Calculations on interstitial Li in ferroelectric LiNbO3 (space group R3c) with r2SCAN with HSE06 band edges (remark: further charges may be stable) yield an unpaired electron count at charge +1 of 0.00 and an unpaired electron count at charge 0 of 1.
Calculations on chalcopyrite ZnSnP2 (space group I-42d) (at 600 K) with DFT-r2SCAN yield a median free path of the heat carriers of 170 nm, a κ-weighted median phonon speed of 2.7 km s⁻¹ and a median lifetime of heat-carrying phonons of 61 ps.
With PET-OMat-S+D3(BJ) (machine-learned potential), we obtain for Na4Y2ScInS8 (space group C2/m) a mean atomic volume of 21.0 Å³ per atom.
Calculations on YPt2Si2 (space group P4/nmm, no. 129) with DFT-r2SCAN yield an unscreened Drude ħω_p of 5.05 eV, a lowest unscreened intraband plasma energy over electric-field directions of 3.98 eV, a lowest-energy plasmon of 18.54 eV, a quasi-static Q_LSPR (−ε1/ε2) at 633 nm of 0.21, a solar absorptance at zero transmittance of 44 % and a T_vis of a 10 nm film of 40 %.
With DFT-r2SCAN, we obtain for LuTaN2O (space group Pmc21, no. 26) (remark: without LO-TO splitting) a highest Γ-point phonon frequency of 931 cm⁻¹.
With DFT-r2SCAN, we obtain for SrMg3Pt2 (space group C2/m, no. 12) a mean atomic volume of 22.2 Å³ per atom.
Calculations on MnPdCu6 (space group Fm-3m, no. 225) with DFT-r2SCAN yield a volumetric mass density of 9.09 g/cm³, a signed distance to the hull of all other phases (positive above) of 99 meV/atom, an atomization energy per atom of 3.87 eV atom⁻¹ and a N(EF) of 0.37 per eV per atom.
With r2SCAN+rVV10, we obtain for a-Si0.87Al0.13O0.58N0.9 (remark: a learned potential made the glass) a dielectric constant (electronic part) of 3.44 and a static relative permittivity of 7.45.
With DFT-r2SCAN, we obtain for MgZn2O3 (space group Imm2, no. 44) a stiffness matrix element C44 of 72.1 GPa, a stiffness matrix element C55 of 72.7 GPa and a stiffness matrix element C66 of 21.0 GPa.
With r2SCAN with HSE06 band edges, we obtain for an Al-site vacancy in Ga3AlP4 (space group I-42m, no. 121) (remark: further charges may be stable) a 300 K emission peak width (FWHM) for capture of a CBM electron by the -1 charge state of 0.22 eV.
Calculations on a Se self-interstitial in MgZnSe2 (space group Cm, no. 8) with r2SCAN+rVV10 with HSE06 band edges yield an unpaired electron count at charge +2 of 0.00, an unpaired electron count at charge +1 of 1, an unpaired electron count at charge 0 of 0.00 and an unpaired electron count at charge -2 of 0.00.
Calculations on AgNiCoF6 (space group C2/c) with DFT-HSE06 yield a theoretical minimum vertical gap between the valence and conduction bands of 1.75 eV.